{"compound": "YBiOSe2", "space_group": "P4/nmm", "method": "r2SCAN shifted to the HSE06 gap + spin-orbit coupling", "α_dir(589 nm) [per μm]": 59, "ideal solar cell efficiency η (thickness L = 0.5 μm, direct absorption) [%]": 11.6}
{"compound": "cubic CaSnB₁₂", "space_group": "Fm3̄m", "method": "r2SCAN shifted to the HSE06 gap", "α_dir(589 nm) [per μm]": 0.029, "ideal solar cell efficiency η (thickness L = 0.5 μm, direct absorption) [%]": 3.4}
{"compound": "cubic Sr₃SbCl₃", "space_group": "Pm3̄m", "method": "r2SCAN+rVV10 shifted to the HSE06 gap", "α_dir(589 nm) [per μm]": 0.00, "ideal solar cell efficiency η (thickness L = 0.5 μm, direct absorption) [%]": 14.2}